First-principles data

1. AlZnBa₂Ge₂ [P3m1]: PBEsol cell volume V 162.7 Å³, number of formula units Z 1
2. ordered SbTe₀.₅Se₀.₅ [P3m1]: optB88-vdW cell volume V 382.1 Å³, number of atoms in the cell 12